First-principles data

## monoclinic HfO2, Y(Hf)-Cu(i) complex
DFT-HSE06 results
metastable transition level ε(-1/0) measured from the VBM: 5.19 eV
metastable transition level ε(-1/0) measured down from the CBM: 0.50 eV
metastable transition level ε(-2/-1) measured from the VBM: 4.86 eV
metastable transition level ε(-2/-1) measured down from the CBM: 0.83 eV